| crystal | functional | result |
|---|---|---|
| film of cubic VN(100) on orthorhombic CsCuO(110) | r²SCAN+rVV10 | minimum interfacial distance 3.28 angstrom; potential step due to the interface dipole 1.85 eV |
| film of hexagonal Zr(0001) on monoclinic Y2Si2O7(110) | r²SCAN+rVV10 | minimum interfacial distance 2.21 angstrom; potential step due to the interface dipole 1.87 eV |
| film of tetragonal V3S(110) on cubic MgO(100) | r²SCAN+rVV10 | minimum interfacial distance 2.14 angstrom; potential step due to the interface dipole 1.56 eV |
| film of tetragonal TaO2(100) on HfO2(011) (Pbca) | r²SCAN+rVV10 | minimum interfacial distance 1.95 angstrom; potential step due to the interface dipole 1.61 eV |
| film of tetragonal Mo2N(100) on cubic BaSnO3(100), fit 2 | r²SCAN+rVV10 | minimum interfacial distance 2.19 angstrom; potential step due to the interface dipole 0.398 eV |
| film of cubic ZrRu(111) on rhombohedral KErS2(0001) | r²SCAN+rVV10 | minimum interfacial distance 3.34 angstrom; potential step due to the interface dipole 2.15 eV |
| film of cubic Al(100) on TaN(11-20) (P-62m) | r²SCAN+rVV10 | minimum interfacial distance 1.91 angstrom |
| film of cubic Al(111) on orthorhombic PbO(100) | r²SCAN+rVV10 | minimum interfacial distance 3.31 angstrom; potential step due to the interface dipole 0.562 eV |
| film of cubic TbTe(100) on tetragonal InGaSb2(100) [zincblende (110)] | r²SCAN+rVV10 | minimum interfacial distance 3.02 angstrom |
| film of cubic Cu3VSe4(100) on cubic BN(100) | r²SCAN+rVV10 | minimum interfacial distance 2.04 angstrom |
| film of orthorhombic YGe3(010) on cubic CdSe(100) | r²SCAN+rVV10 | minimum interfacial distance 2.75 angstrom; potential step due to the interface dipole -1.34 eV |
| I4/mmm WSi2(001) on P4mm BaTiO3(100) | r²SCAN+rVV10 | minimum interfacial distance 1.69 angstrom; potential step due to the interface dipole 0.510 eV |
| I4/mcm Mo2B(101) on F-43m ZnS(110) | r²SCAN+rVV10 | minimum interfacial distance 2.12 angstrom; potential step due to the interface dipole -0.617 eV |
| film of cubic LaRu2(111) on trigonal HfS2(0001) | r²SCAN+rVV10 | minimum interfacial distance 2.39 angstrom; potential step due to the interface dipole -2.31 eV |
| film of tetragonal YSi2(001) on tetragonal TaAs(001) | r²SCAN+rVV10 | minimum interfacial distance 2.47 angstrom |
| P63/mmc Lu(10-10) on C2/c SrGa4O7(110) | r²SCAN+rVV10 | minimum interfacial distance 2.13 angstrom; potential step due to the interface dipole 0.63 eV |
| film of orthorhombic TiSi(210) on orthorhombic ScAlN2(010) [wurtzite (10-10)] | r²SCAN+rVV10 | minimum interfacial distance 1.84 angstrom; potential step due to the interface dipole 2.23 eV |
| film of rhombohedral NaLuS2(10-14) on cubic Ge(100) | r²SCAN+rVV10 | minimum interfacial distance 2.45 angstrom; potential step due to the interface dipole -1.44 eV |
| film of hexagonal MoN(10-10) on monoclinic Ba2ZnO3(001) | r²SCAN+rVV10 | minimum interfacial distance 2.17 angstrom |
| Im-3m Fe(111) on I222 Ag2BaSnS4(010) | r²SCAN+rVV10 | minimum interfacial distance 2.28 angstrom; potential step due to the interface dipole -0.909 eV |
| Fm-3m Ir(100) on P63mc AlN(10-10), fit 2 | r²SCAN+rVV10 | minimum interfacial distance 2.10 angstrom; potential step due to the interface dipole 1.18 eV |
| film of monoclinic NbAs2(001) on orthorhombic SrZrO3(001) | r²SCAN+rVV10 | minimum interfacial distance 2.02 angstrom; potential step due to the interface dipole 1.06 eV |
| film of cubic ScS(100) on tetragonal SnO2(100) | r²SCAN+rVV10 | minimum interfacial distance 1.84 angstrom; potential step due to the interface dipole -3.08 eV |
| film of cubic Cs(100) on monoclinic Pb2O3(10-1) | r²SCAN+rVV10 | minimum interfacial distance 2.69 angstrom; potential step due to the interface dipole -2.75 eV |
| film of trigonal SiO2(10-10) on orthorhombic BiGaO3(010) | r²SCAN+rVV10 | minimum interfacial distance 1.61 angstrom |
| film of cubic ScAl3(100) on TiO2(100) (P4_2/mnm) | r²SCAN+rVV10 | minimum interfacial distance 1.85 angstrom; potential step due to the interface dipole -1.75 eV |
| film of orthorhombic MoP2(111) on monoclinic As2S3(010) | r²SCAN+rVV10 | minimum interfacial distance 2.43 angstrom; potential step due to the interface dipole 0.02 eV |
| film of cubic PdAs2(111) on orthorhombic Sr2Ge(001) | r²SCAN+rVV10 | minimum interfacial distance 2.43 angstrom; potential step due to the interface dipole 2.13 eV |
| film of orthorhombic WTe2(001) on hexagonal AlN(11-20), fit 3 | r²SCAN+rVV10 | minimum interfacial distance 3.02 angstrom; potential step due to the interface dipole -0.258 eV |
| film of cubic Ta(110) on rhombohedral RbDyO2(0001) | r²SCAN+rVV10 | minimum interfacial distance 3.85 angstrom; potential step due to the interface dipole 3.43 eV |
| film of orthorhombic Pd3S(001) on cubic La2Hf2O7(110) | r²SCAN+rVV10 | minimum interfacial distance 2.10 angstrom |
| film of cubic Au(110) on cubic SrF2(110), fit 4 | r²SCAN+rVV10 | minimum interfacial distance 2.59 angstrom; potential step due to the interface dipole 1.12 eV |